monoclinic PtTiS₂Se₂ (#6) by GW (G0W0 from r2SCAN) → computed bandgap 0.9 eV
CsRbSe5 (Cm) by r2SCAN+rVV10 → convex hull distance ΔE_hull 13 meV/atom, crystal binding energy relative to isolated atoms 2.88 eV per atom, ρ_calc 4.55 g/cm^3
tetragonal Pd₉TaTi₂ (#123) by r2SCAN + SOC → titanium orbital moment m_orb for S ∥ c -0.002 μ_B, tantalum orbital moment m_orb for S ∥ c -0.022 μ_B
orthorhombic MgCaSrAsP (#36) by r2SCAN+rVV10 and r2SCAN → largest longitudinal piezoelectric stress constant 0.62 C/m², maximum longitudinal piezoelectric strain coefficient 19.0 pC/N, maximum piezoelectric strain constant in shear 26.3 pC/N, absolute hydrostatic piezoelectric constant dh 6.3 pC/N, effective g33 along the optimum direction 124 mV m/N, highest electromechanical coupling constant K² (thickness mode) 5.0 %